DFT results

1. Zr10Si3Sb3 (space group P-62m), interstitial B: DFT-r2SCAN binding energy for single-B insertion 2.02 eV, relaxation volume of one B interstitial 1.4 Å³, Δμ_tot of the cell upon incorporation of a single B atom 0.00 μ_B